First-principles data

Au₃Sn (I4/mmm, tetragonal) / r2SCAN / unit cell volume (Z = 2) 152.7 Å³
Mg₂SeTe (P4/mmm, tetragonal) / r2SCAN / unit cell volume 94.13 Å³ / number of formula units Z 1
CdMg₃O₄ (R3m, rhombohedral) / PET-OMat-S (machine-learned potential) / volume of the conventional unit cell (hexagonal axes) 321.0 Å³ / number of formula units Z 3
Au₂AgAl (I4/mmm, tetragonal) / r2SCAN / volume of the conventional unit cell 133.6 Å³ / number of atoms in the cell 8
LuSc₃S₄F₄ (I4mm, tetragonal) / SevenNet-0+D3(BJ) (machine-learned potential) / volume of the unit cell (24 atoms) 337.3 Å³
CdZn₂S₃ (P3m1, trigonal) / LDA / conventional cell volume (6 atoms) 122.8 Å³ / volume per atom 20.47 Å³
CoSn (Pm-3m, cubic) / LDA / unit cell volume 28.80 Å³ / number of formula units Z 1
Sc2CSb (P63/mmc) / r²SCAN+rVV10 / unit cell volume (Z = 2) 142.8 Å³ / volume per atom 17.85 Å³
SrCaMgBi2 (Cmc21) / r²SCAN+rVV10 / conventional cell volume 651.8 Å³ / number of formula units Z 4
Pd₄Si (Fdd2, orthorhombic) / r2SCAN / volume of the conventional unit cell 608.8 Å³ / number of atoms in the cell 40
InTaO (P2₁/m, monoclinic) / r2SCAN / volume of the unit cell (Z = 24) 1263 Å³
YS2 (P21/c) / r2SCAN / volume of the unit cell (12 atoms) 242.3 Å³
ScIn2Al3N6 (P31m) / PBEsol / volume of the unit cell 152.1 Å³ / number of formula units Z 1
FeCoB2 (I-4m2) / PET-OMat-S (machine-learned potential) / conventional cell volume (Z = 4) 126.4 Å³ / volume per atom 7.903 Å³
FeSn2 (Fddd) / r²SCAN+rVV10 / conventional cell volume (48 atoms) 930.2 Å³ / volume per atom 19.38 Å³
LaGaSe₂ (P2₁, monoclinic) / PBEsol / cell volume (Z = 2) 191.7 Å³